Simulation summary

Sr₂Rh₃Ge₂ (space group Pmma) | r2SCAN | Sr-4d N(EF) per eV per Sr atom 0.29 | Rh-4d N(EF) per eV per Rh atom 0.49 | Ge-4s N(EF) per eV per Ge atom 0.037 | Ge-4p N(EF) per eV per Ge atom 0.51
BaRhGe₂ (space group Cmcm) | r2SCAN | Ba-5d N(EF) per eV per Ba atom 0.42 | Rh-4d N(EF) per eV per Rh atom 0.51 | Ge-4s N(EF) per eV per Ge atom 0.039 | Ge-4p N(EF) per eV per Ge atom 0.45
Sr2HgBiP (space group P21/m) | r2SCAN+rVV10 | Sr-4d N(EF) per eV per Sr atom 0.00 | Hg-5d N(EF) per eV per Hg atom 0.00 | Bi-6s N(EF) per eV per Bi atom 0.00 | Bi-6p N(EF) per eV per Bi atom 0.004 | P-3p N(EF) per eV per P atom 0.002
Y₃MgNi (space group P2₁/m) | r2SCAN | Y-4d N(EF) per eV per Y atom 0.79 | Ni-3d N(EF) per eV per Ni atom 0.31
Ba₂Au₃Ga (space group Pmm2) | r2SCAN | Ba-5d N(EF) per eV per Ba atom 0.56 | Au-5d N(EF) per eV per Au atom 0.065 | Ga-4s N(EF) per eV per Ga atom 0.058 | Ga-4p N(EF) per eV per Ga atom 1.10
PtCu2Zn3 (space group P-3m1) | r2SCAN | Pt-5d N(EF) per eV per Pt atom 0.23 | Cu-3d N(EF) per eV per Cu atom 0.078 | Zn-3d N(EF) per eV per Zn atom 0.008
Fe₆RhIr (space group P4/mmm) | r2SCAN | Fe-3d N(EF) per eV per Fe atom 0.24 | Rh-4d N(EF) per eV per Rh atom 0.17 | Ir-5d N(EF) per eV per Ir atom 0.23
Hf₂CuGe (space group P2₁/m) | r2SCAN | Hf-5d N(EF) per eV per Hf atom 1.11 | Cu-3d N(EF) per eV per Cu atom 0.23 | Ge-4s N(EF) per eV per Ge atom 0.012 | Ge-4p N(EF) per eV per Ge atom 0.19
La₂CuGa (space group P4/mmm) | r2SCAN | La-5d N(EF) per eV per La atom 0.97 | La-4f N(EF) per eV per La atom 0.11 | Cu-3d N(EF) per eV per Cu atom 0.13 | Ga-4s N(EF) per eV per Ga atom 0.037 | Ga-4p N(EF) per eV per Ga atom 0.49
ZrGaAl₆ (space group Cmmm) | r2SCAN | Zr-4d N(EF) per eV per Zr atom 0.93 | Ga-4s N(EF) per eV per Ga atom 0.060 | Ga-4p N(EF) per eV per Ga atom 0.29 | Al-3p N(EF) per eV per Al atom 0.21
BiNi₂Te₃ (space group R3̄m) | r2SCAN+rVV10 | Bi-6s N(EF) per eV per Bi atom 0.010 | Bi-6p N(EF) per eV per Bi atom 0.69 | Ni-3d N(EF) per eV per Ni atom 0.37 | Te-5s N(EF) per eV per Te atom 0.017 | Te-5p N(EF) per eV per Te atom 0.37
Sc6AgIn5 (space group P2/m) | r2SCAN | Sc-3d N(EF) per eV per Sc atom 0.99 | Ag-4d N(EF) per eV per Ag atom 0.084 | In-5s N(EF) per eV per In atom 0.020 | In-5p N(EF) per eV per In atom 0.18
CrFePt14 (space group P4/mmm) | r2SCAN | Cr-3d N(EF) per eV per Cr atom 1.54 | Fe-3d N(EF) per eV per Fe atom 0.46 | Pt-5d N(EF) per eV per Pt atom 1.14
Ba₆PS₂At₃ (space group C2/m) | r2SCAN+rVV10 | Ba-5d N(EF) per eV per Ba atom 0.83 | P-3p N(EF) per eV per P atom 0.038 | S-3p N(EF) per eV per S atom 0.022 | At-6p N(EF) per eV per At atom 0.034
LaSc4Si4 (space group P212121) | r2SCAN | La-5d N(EF) per eV per La atom 0.89 | La-4f N(EF) per eV per La atom 0.079 | Sc-3d N(EF) per eV per Sc atom 1.07 | Si-3p N(EF) per eV per Si atom 0.16
Zr2Pd2Ag2InAl (space group P-4m2) | r2SCAN | Zr-4d N(EF) per eV per Zr atom 0.82 | Pd-4d N(EF) per eV per Pd atom 0.18 | Ag-4d N(EF) per eV per Ag atom 0.081 | In-5s N(EF) per eV per In atom 0.014 | In-5p N(EF) per eV per In atom 0.22 | Al-3p N(EF) per eV per Al atom 0.31
Ti₈Si₂Sb (space group C2/m) | r2SCAN | Ti-3d N(EF) per eV per Ti atom 0.75 | Si-3p N(EF) per eV per Si atom 0.076 | Sb-5s N(EF) per eV per Sb atom 0.005 | Sb-5p N(EF) per eV per Sb atom 0.073
YPtIn (space group P6̄2m) | r2SCAN | Y-4d N(EF) per eV per Y atom 1.07 | Pt-5d N(EF) per eV per Pt atom 0.25 | In-5s N(EF) per eV per In atom 0.026 | In-5p N(EF) per eV per In atom 0.85
Sc₁₁Pt₄In₉ (space group Cmmm) | r2SCAN | Sc-3d N(EF) per eV per Sc atom 0.55 | Pt-5d N(EF) per eV per Pt atom 0.11 | In-5s N(EF) per eV per In atom 0.026 | In-5p N(EF) per eV per In atom 0.20
Hf₆NiP₂ (space group P6̄2m) | r2SCAN | Hf-5d N(EF) per eV per Hf atom 0.77 | Ni-3d N(EF) per eV per Ni atom 0.41 | P-3p N(EF) per eV per P atom 0.079
La₄Y₅Sc₂ (space group C2/m) | r2SCAN | La-5d N(EF) per eV per La atom 1.10 | La-4f N(EF) per eV per La atom 0.14 | Y-4d N(EF) per eV per Y atom 1.26 | Sc-3d N(EF) per eV per Sc atom 1.44
ZrGaGe (space group Cmcm) | r2SCAN | Zr-4d N(EF) per eV per Zr atom 0.74 | Ga-4s N(EF) per eV per Ga atom 0.026 | Ga-4p N(EF) per eV per Ga atom 0.29 | Ge-4s N(EF) per eV per Ge atom 0.024 | Ge-4p N(EF) per eV per Ge atom 0.083
Sc2Au3In (space group P-3m1) | r2SCAN | Sc-3d N(EF) per eV per Sc atom 0.88 | Au-5d N(EF) per eV per Au atom 0.084 | In-5s N(EF) per eV per In atom 0.036 | In-5p N(EF) per eV per In atom 0.45
YSc₂Ni₄Si₄ (space group Immm) | r2SCAN | Y-4d N(EF) per eV per Y atom 0.61 | Sc-3d N(EF) per eV per Sc atom 0.42 | Ni-3d N(EF) per eV per Ni atom 0.37 | Si-3p N(EF) per eV per Si atom 0.24